rhombohedral silver cyanide [R3m, no. 160]
functional: r²SCAN+rVV10
formation energy: 0.49 eV per atom
experimental value: formation enthalpy 146 kJ/mol (trigonal, 298 K)

antifluorite Be2B [Fm-3m]
functional: PBEsol
resistivity at 300 K of a square wire 8 nm wide: 10.1 μΩ cm

trigonal NbTaC [P3m1, no. 156]
functional: PBEsol
lowest optical phonon at the zone centre (negative if imaginary): 148.2 cm⁻¹

tetragonal ordered Mg₀.₇₅Zn₀.₂₅O [P4/mmm, no. 123], -2.4% biaxial strain in the (001) plane, other dimensions held
functional: PBEsol
mean distance to the nearest neighbour: 2.065 Å
shortest distance from O to its first shell of neighbours: 2.065 Å
longest distance from O to its first shell of neighbours: 2.138 Å

orthorhombic CrOF [Pnma, no. 62]
functional: r²SCAN+U fit to orders, mean field
mean-field Néel temperature by the fit to orders: 56 K

perovskite RhCaO₃, double counting: following, kelvin: 600
functional: PBEsol+DMFT at 600 K
magnetic ions' share of the states at the poorer edge of the gap by DMFT, taken as 0 if there is no gap or a wide band sets it: 0.0 %

pyrochlore cadmium pyroantimonate
functional: r2SCAN
net magnetic moment: 0.00 μB per atom

LiHBrCl [Pmn21]
functional: r2SCAN
theoretical least direct gap: 5.71 eV